First-principles data

compound & symmetry & functional & remark & result \\
\hline
thallium(I) orthovanadate & Imm2 & PET-OMat-S (machine-learned potential) & - & volume of the unit cell (Z = 2) 343.9 Å³ \\
La12Sn5Se28 & P1 & r2SCAN+rVV10 & - & unit cell volume (45 atoms) 1256 Å³ \\
Pb$_2$RuBiO$_6$ & P2$_1$/c & r2SCAN meta-GGA & not the ground state & unit cell volume (Z = 2) 290.6 Å³ \\
TaIr$_2$In & Fm-3m & DFT (PBEsol) & - & unit cell volume 261.6 Å³; number of atoms in the cell 16 \\
MgAl$_2$Se$_2$S$_2$ & C2 & r2SCAN meta-GGA & - & unit-cell volume 328.6 Å³; number of atoms in the cell 14 \\
Th$_2$N$_2$Te & I4/mmm & r2SCAN meta-GGA & - & cell volume (Z = 2) 222.1 Å³ \\
Cu$_3$Ag & Pmmn & HSE06 hybrid DFT & - & unit cell volume (Z = 2) 108.1 Å³; volume per atom 13.51 Å³ \\
Ti$_2$InN & R-3m & r2SCAN meta-GGA & - & conventional cell volume (hexagonal axes, 12 atoms) 172.1 Å³; volume per atom 14.34 Å³ \\
Rh$_2$Ga$_2$Sn & P-3m1 & r2SCAN+SOC & - & unit cell volume 84.58 Å³; number of formula units Z 1 \\
K3BaBi4MnFe7O20 & Pmm2 & r2SCAN meta-GGA & - & unit cell volume (36 atoms) 469.8 Å³ \\
AsTeCl & C2/m & HSE06+D3(BJ) & - & unit cell volume 307.6 Å³; number of atoms in the cell 12 \\
LaPt$_2$Si$_2$ & Fmmm & MS0 & - & volume of the unit cell 358.7 Å³; number of formula units Z 4 \\
Cs3Ag2I & C2/c & HSE06 hybrid DFT & - & unit-cell volume (Z = 4) 1441 Å³ \\
Rb3Fe2Br2Cl7 & C2/m & r2SCAN+U+rVV10 & - & unit cell volume 749.0 Å³; number of atoms in the cell 28 \\
1T-niobium ditelluride & P-3m1 & rev-vdW-DF2 & - & volume of the conventional unit cell 80.07 Å³; number of atoms in the cell 3 \\
β-quartz silica & - & DFT-LDA & - & unit cell volume 120.8 Å³; number of formula units Z 3 \\
Ca$_2$TiRuO$_6$ & Pmm2 & MACE-MPA-0 (machine-learned potential) & - & unit-cell volume 120.9 Å³; number of formula units Z 1 \\
VCo5 & Cmmm & MACE-MPA-0 (machine-learned potential) & - & volume of the conventional unit cell 131.7 Å³; number of atoms in the cell 12 \\
C2H4N2Se2 & P21/c & r2SCAN+D3(BJ) & - & unit-cell volume (Z = 2) 269.1 Å³ \\
CsTa3Te3 & Cmcm & r2SCAN+rVV10 & - & volume of the conventional unit cell 933.8 Å³; number of formula units Z 4 \\
InPuO4(OH)2 & P-1 & r2SCAN+U & - & cell volume V 115.5 Å³; number of atoms in the cell 10 \\
cubic rubidium lead bromide & - & DFT (PBEsol) & - & unit cell volume 201.3 Å³; number of atoms in the cell 5; volume per atom 40.25 Å³ \\
Zn$_2$BiSbO$_6$ & R-3 & r2SCAN+rVV10 & - & unit cell volume (hexagonal axes) 389.9 Å³; number of atoms in the cell 30 \\
Ba$_2$CoNbO$_6$ & Fm-3m & PET-OMAD-S (machine-learned potential) & - & unit-cell volume (Z = 4) 493.1 Å³; volume per atom 12.33 Å³ \\